rhombohedral InGa₄P₂Sb₃ (#160); PET-OMat-S (machine-learned potential); unit cell volume (hexagonal axes) 822.1 Å³; number of atoms in the cell 30
hexagonal Mg₃AuGa₃Ge₂ (#189); r2SCAN; unit cell volume 163.7 Å³; number of atoms in the cell 9
tetragonal Mn₂FeNi₉ (#123); SevenNet-0 (machine-learned potential); unit cell volume (Z = 1) 134.4 Å³
orthorhombic Tb₂Co₂Al (#71); r2SCAN; unit cell volume (Z = 2) 187.6 Å³